Simulation summary

Task: estimate the r2SCAN result for Ba11Sb4Se5 in C2/m.
Answer: unit cell volume 1690 Å³ and number of atoms in the cell 40

Q: What does r2SCAN give for GeSi3Ti2 in C2?
A: The unit cell volume is 173.1 Å³, the number of atoms in the cell is 12 and the volume per atom is 14.43 Å³.